DFT results

With r²SCAN+U, we obtain for Mg3Cr4P6O24 in P-1 a band gap pressure coefficient of 23.9 meV/GPa, a calculated ∂E_g/∂(ln V) of -3.23 eV, a calculated rate of change of the minimum vertical gap with the natural logarithm of volume of -3.23 eV, a logarithmic derivative of the magnetic moment with respect to volume of 0.08 and an inverse volume compressibility of 135 GPa.
With r²SCAN with HSE06 band edges, we obtain for a Sn-on-Zn antisite in wurtzstannite copper zinc tin sulfide (remark: further charges may be stable) an emission bandwidth at room temperature for hole capture by a center of charge 0 of 0.29 eV.
Calculations on hole carriers in hexagonal bismuth(III) phosphate in P3_121 with HSE06 with spin–orbit coupling yield a S (600 K, doping 1e+18 cm⁻³) of 782 μV/K, a S (600 K, doping 1e+19 cm⁻³) of 583 μV/K, a S (600 K, doping 1e+20 cm⁻³) of 385 μV/K and a S (600 K, doping 1e+21 cm⁻³) of 192 μV/K.
With DFT (r2SCAN), we obtain for Sn2AlPd4Sr in R-3m a number of electrons in occupied 5p states per Sn atom of 2.9 and a normalized first moment of the occupied Sn 5p projected density of states about E_F of -3.10 eV.
Calculations on ordered Hf0.5Zr0.5Pt3 in P4/mmm with DFT (r2SCAN) yield an unsigned quadrupole coupling constant (QCC) of Zr of 1.19 MHz and a Zr NQR frequency ν_NQR (highest line) of 0.357 MHz.
With DFT (r2SCAN), we obtain for Ag2BeGeTe4 in I-42m a frequency of the lowest Γ-point optical mode (negative values denote imaginary frequencies) of 37.79 cm⁻¹.
With DFT (r2SCAN), we obtain for MgCuAl4 in Cmcm an unscreened Drude plasma energy of 6.08 eV, a lowest principal unscreened plasma frequency of 4.93 eV, an energy of the lowest-lying plasmon of 14.98 eV, a LSPR quality factor −ε′/ε″ (λ = 633 nm) of 0.42, an opaque-surface solar absorptance α_sol of 24 % and a visible light transmission (VLT) through a 10 nm film of 9 %.
With DFT (r2SCAN), we obtain for Ag5Se2F2 in C2/m an intensity reflection coefficient at 450 nm of 29 %, an intensity reflection coefficient at 550 nm of 25 %, an intensity reflection coefficient at 633 nm of 17 % and an intensity reflection coefficient at 650 nm of 16 %.
Calculations on ZrNp2S6 in C2/m with r²SCAN+rVV10 yield a magnetic moment per atom of 0.00 μB/atom.
With DFT (r2SCAN), we obtain for ScMgB in P-3m1 a smallest boron–boron separation d_min of 1.83 Å, a d_NN(Sc–B) of 2.50 Å and a smallest magnesium–magnesium separation d_min of 3.17 Å.
Calculations on GaMoTiC in P-6m2 with DFT (r2SCAN) yield a dip position in the reflection spectrum of 530 nm and a reflectance R(λ_dip) of 45 %.
With DFT (r2SCAN), we obtain for TaIBr4 in Pmmn a magnetic moment per atom of 0.00 μB/atom.
With DFT (r2SCAN), we obtain for Pd4La2Ge3As in P4mm an interband ε_2 at 0.5 eV of 40, an interband ε_2 at 0.75 eV of 29, an interband ε_2 at 1 eV of 21, an interband ε_2 at 1.25 eV of 14, an interband ε_2 at 1.5 eV of 11 and an interband ε_2 at 2 eV of 11.
Calculations on CrCu3Li4O8 in R-3m with DFT (r2SCAN) yield a volume per atom of 8.6 Å³ per atom.
Calculations on Hf2Ni2Pt in P4/mbm with DFT (r2SCAN) yield a hyperbolic bandwidth of 0.00 eV and a ⟨ε_2^inter⟩ (800–2500 nm) of 39.
With r²SCAN with spin–orbit coupling, we obtain for hole carriers in SnCdAsP in I2_12_12_1 (remark: The undoped crystal's own electrons and holes change the coefficient by 10 μV/K or more up to 10¹⁸ per cm³ at 600 K and up to 10¹⁹ at 900 K, and the second set's often at heavier doping and lower temperature too. Those values, of which some even have their sign reversed, hang on the gap, and on giving electrons and holes the same relaxation time. r2SCAN usually makes a gap too narrow. HSE06 gives these bands a gap of 0.75 eV) a S (600 K, doping 1e+18 cm⁻³) of 437 μV/K, a S (600 K, doping 1e+19 cm⁻³) of 380 μV/K, a S (600 K, doping 1e+20 cm⁻³) of 208 μV/K and a S (600 K, doping 1e+21 cm⁻³) of 86 μV/K.
With hybrid DFT (HSE06), we obtain for a neutral missing C atom in Zr4HfC4 in I4/m (36 atoms per supercell) a D(E) averaged from about 0.4 eV below to about 0.4 eV above E_F of 0.262 states/eV per atom.
Calculations on 2H-niobium disulphide in P6_3/mmc with r²SCAN+rVV10 yield an E_exf of 22.9 meV/Å².
With r²SCAN+U, we obtain for Fe2O(SO4)2 in C2/m a modulus of rigidity of 26 GPa and an elastic modulus (E) of 66 GPa.
Calculations on KNaSnF6 in P312 with DFT (r2SCAN) yield a number of electrons in occupied 3p states per K atom of 6.0, an occupied K 3p band center relative to the valence band maximum of -8.49 eV, a number of electrons in occupied 5s states per Sn atom of 0.5, an occupied Sn 5s band center relative to the valence band maximum of -4.64 eV, a number of electrons in occupied 5p states per Sn atom of 0.7 and an occupied Sn 5p band center relative to the valence band maximum of -2.39 eV.
Calculations on Ra4PoI5 in Immm with r²SCAN+rVV10 yield a number of electrons in occupied 6p states per Po atom of 5.4, a normalized first moment of the occupied Po 6p projected density of states about E_F of -3.62 eV, a number of electrons in occupied 5p states per I atom of 5.8 and a normalized first moment of the occupied I 5p projected density of states about E_F of -5.16 eV.
Calculations on SrAgTeBr in R-3m with r²SCAN+rVV10 yield a hole effective mass m_h* in the (001) plane of 0.78 m₀ and a m_h* along c of 44 m₀.
With HSE06 with spin–orbit coupling, we obtain for hole carriers in Be3ZnSe4 in P-43m a S (900 K, doping 1e+18 cm⁻³) of 668 μV/K, a S (900 K, doping 1e+19 cm⁻³) of 470 μV/K, a S (900 K, doping 1e+20 cm⁻³) of 278 μV/K and a S (900 K, doping 1e+21 cm⁻³) of 124 μV/K.
With r²SCAN+rVV10, we obtain for C4H18B10N2 in C2/c an elastic stiffness C46 of -1.4 GPa.